First-principles data

compound  space group  functional  shear modulus [GPa]  Young's modulus [GPa]
KBaNb2O6  Fm-3m, No. 225  DFT-r2SCAN  114  286
LiBi2AsTe2  P-3m1, No. 164  r²SCAN+rVV10  27  68